First-principles data

Li2YScGe2 in P-4m2 (temperature: 300) was studied in HSE06 hybrid DFT, where its κ$_L$ along the highest-κ$_L$ direction (BTE, HSE06, 300 K) equals 10.13 W/m-K, its κ$_L$,avg (300 K, isotopically pure, BTE, HSE06) equals 9.74 W/m-K, its τ$_{4ph}$⁻¹/τ$_{tot}$⁻¹ for heat-carrying phonons at T = 300 K (HSE06, Boltzmann equation) equals 10.5 %, its phonon MFP at 50% of cumulative κ$_L$ at 300 K from the HSE06 Boltzmann transport equation equals 80.5 nm, its aa component of the lattice thermal conductivity tensor at 300 K (phonon Boltzmann equation, DFT-HSE06) equals 10.13 W/m-K and its phononic thermal conductivity κ$_{ph}$ parallel to the crystallographic b axis at 300 K from the BTE at the HSE06 level equals 10.13 W/m-K.